Simulation summary

* amorphous Sb25Ge11Se64: r2SCAN+rVV10 (remark: a learned potential made the glass) harmonic c_V at 500 K 0.276 J/(g K), harmonic c_V at 600 K 0.277 J/(g K)
* non-crystalline Fe64Ni18B10P8: DFT-r2SCAN (remark: a learned potential made the glass) harmonic c_V at 500 K 0.477 J/(g K), harmonic c_V at 600 K 0.484 J/(g K)
* ZrO2-SiO2-HfO2 glass (25 mol% SiO2 and 6 mol% HfO2, balance ZrO2): r2SCAN+rVV10 (remark: a learned potential made the glass) harmonic c_V at 500 K 0.575 J/(g K), harmonic c_V at 600 K 0.599 J/(g K)
* non-crystalline Co72B28: DFT-r2SCAN (remark: a learned potential made the glass) harmonic c_V at 500 K 0.511 J/(g K), harmonic c_V at 600 K 0.522 J/(g K)
* non-crystalline Zr74Ir26: DFT-r2SCAN (remark: a learned potential made the glass) harmonic c_V at 100 K 0.158 J/(g K), harmonic c_V at 150 K 0.184 J/(g K), harmonic c_V at 200 K 0.196 J/(g K), harmonic c_V at 250 K 0.201 J/(g K), harmonic c_V at room temperature 0.204 J/(g K), harmonic c_V at 400 K 0.208 J/(g K)
* amorphous Si53Al47 oxynitride with 39% N: r2SCAN+rVV10 (remark: a learned potential made the glass) harmonic c_V at 100 K 0.207 J/(g K), harmonic c_V at 150 K 0.370 J/(g K), harmonic c_V at 200 K 0.515 J/(g K), harmonic c_V at 250 K 0.638 J/(g K), harmonic c_V at room temperature 0.740 J/(g K), harmonic c_V at 400 K 0.888 J/(g K)
* non-crystalline Fe59B27Nb14: DFT-r2SCAN (remark: a learned potential made the glass) harmonic c_V at 500 K 0.473 J/(g K), harmonic c_V at 600 K 0.483 J/(g K)
* Te50As38In12 glass: r2SCAN+rVV10 (remark: a learned potential made the glass) harmonic c_V at 500 K 0.232 J/(g K), harmonic c_V at 600 K 0.233 J/(g K)